First-principles data

crystal	space group	theory	Abbe number (νd)	variation of the optical absorption onset with polarisation [eV]	independent-particle electronic dielectric constant	photovoltaic efficiency limit for an absorber thickness of 500 nm [%]	absorption coefficient at 589 nm [per μm]
barium digermanate	Pbam, #55	r2SCAN with independent particles and HSE06's gap	33.5	0.16	3.71	0.6	0.00